AgInTe2 (Pna21)
functional: r²SCAN+rVV10
energy separation ΔE to the next valence band: 0.01 eV

ordered Ba$_{0.5}$Ca$_{0.5}$IrGe$_{3}$ (Amm2, orthorhombic), 3 GPa
functional: SG4
V/N: 19 Å3/atom

AuPt$_{2}$Zn (I-4m2, tetragonal), -3% (001) biaxial strain
functional: MACE-MPA-0 (machine-learned potential)
lowest optical phonon frequency at Γ (imaginary shown as negative): 63.99 1/cm

Ba$_{2}$CuHgO$_{4}$ (P4/mmm, tetragonal)
functional: DFT-r2SCAN
electron eff. mass (ab plane): 0.65 m0

C$_{4}$Lu$_{4}$Ni$_{13}$ (Cmmm, orthorhombic)
functional: DFT-r2SCAN
intensity reflection coefficient at 450 nm: 48 %
intensity reflection coefficient at 550 nm: 53 %
intensity reflection coefficient at 633 nm: 53 %
intensity reflection coefficient at 650 nm: 54 %

Heusler AlCu$_{2}$Ti, +1.6% (001) biaxial strain
functional: DFT-r2SCAN
density: 6.202 g/cm3
nearest-neighbor distance averaged over all atoms: 2.600 Å
shortest Ti–neighbor distance in the first coordination shell: 2.600 Å
longest Ti–X distance (X = first-shell neighbor): 2.600 Å
strain along the (001) plane normal: -2.049 %

CsGeBr3 (Pnma)
functional: DFT-HSE06
calculated lowest direct band-gap energy E$_{dir}$: 3.569 eV

ordered In$_{0.75}$Al$_{0.25}$Sb (P-43m, cubic), T/K = 300
functional: r²SCAN+rVV10
lattice thermal conductivity (k$_{L}$): 12 W m⁻¹ K⁻¹
lattice thermal conductivity without isotope scattering: 12 W m⁻¹ K⁻¹
lattice thermal conductivity at a grain size of 100 nm: 4.6 W m⁻¹ K⁻¹
lattice thermal diffusivity: 10 mm²/s
constant-volume heat capacity: 1.19 MJ/(m³ K)
heat-capacity-weighted mean anharmonic linewidth relative to frequency (%): 0.75

Ba$_{3}$O$_{4}$P$_{2}$Se$_{4}$ (P-1, triclinic), n-type carriers
functional: r²SCAN + spin-orbit coupling
Seebeck coefficient S at T = 600 K and doping concentration 1e+18 cm⁻³: -590 μV K⁻¹
Seebeck coefficient S at T = 600 K and doping concentration 1e+19 cm⁻³: -392 μV K⁻¹
Seebeck coefficient S at T = 600 K and doping concentration 1e+20 cm⁻³: -199 μV K⁻¹
Seebeck coefficient S at T = 600 K and doping concentration 1e+21 cm⁻³: -30 μV K⁻¹

Ca$_{6}$Se$_{8}$Zr (Fm-3m, cubic), -1.5% (001) biaxial strain
functional: DFT-PBEsol
lowest optical phonon frequency at Γ (imaginary shown as negative): 70.81 1/cm

Au$_{2}$Pd (C2/m, monoclinic), -2.4% uniaxial deformation along [010]
functional: DFT-r2SCAN
near-Fermi-level density of states (DOS, window half-width ≈ 0.2 eV): 0.331 states/eV per atom
uniaxial stress σ (positive in tension): -1.300 GPa

F$_{6}$MnRb$_{2}$Sr (Fm-3m, cubic)
functional: r²SCAN+U
energy above the hull (EAH): 43 meV atom⁻¹
density: 3.97 g/cm3